Simulation summary

Calculations on NbCo2Cu [Fm-3m] (on the lattice of NbCo2Al) with r2SCAN meta-GGA yield a lowest optical-branch frequency at the BZ center (negative for an imaginary mode) of 150.6 cm⁻¹.
Calculations on scheelite-type zirconium silicate (at 15 GPa) with r2SCAN meta-GGA yield a lowest optical-branch frequency at the BZ center (negative for an imaginary mode) of 214.8 cm⁻¹, a one-third of the trace of the high-frequency dielectric tensor of 4.190, a directionally averaged long-wavelength refractive index of 2.047 and a birefringence n∥ − n⊥ relative to the optic axis of -0.002. When ZrSiO4 (phase not stated) at ambient pressure is measured, the electronic permittivity is 3.8 (refractive index squared) and the refractive index is 1.96 (mean index). When ZrSiO4 (zircon, I41/amd) at ambient pressure is measured, the size of the birefringence is 0.059 (at 589 nm).
With PET-OMat-S (machine-learned potential), we obtain for Ge3SSe2 [C2/c] a lowest optical-branch frequency at the BZ center (negative for an imaginary mode) of -117.9 cm⁻¹.
Calculations on ZrSnS4 [P2/m] with HSE06+D3(BJ) yield a lowest optical-branch frequency at the BZ center (negative for an imaginary mode) of 47.37 cm⁻¹.
With CHGNet 0.3.0 (machine-learned potential), we obtain for cubic CsCdCl3 [Pm-3m] a lowest optical-branch frequency at the BZ center (negative for an imaginary mode) of 49.60 cm⁻¹.
Calculations on MgGeN2 [R3m] (-0.5% uniaxial strain along [0001]) with r2SCAN meta-GGA yield a lowest optical-branch frequency at the BZ center (negative for an imaginary mode) of 162.3 cm⁻¹, a directionally averaged lattice thermal conductivity κL at 300 K of 55.86 W/m-K, an in-plane (⊥ c) lattice thermal conductivity at 300 K of 62.67 W/m-K, a lattice thermal conductivity κL along c at 300 K of 42.23 W/m-K and an isotopically pure lattice thermal conductivity κ_pure at 300 K, averaged over x, y and z of 63.62 W/m-K.
Calculations on Ga2AlNAs2 [P3m1] (on the lattice of In2AlNAs2) with HSE06 hybrid DFT yield a lowest optical-branch frequency at the BZ center (negative for an imaginary mode) of 25.22 cm⁻¹.
Calculations on TaNbAu8 [Cmmm] with r2SCAN meta-GGA yield a lowest optical-branch frequency at the BZ center (negative for an imaginary mode) of 46.84 cm⁻¹.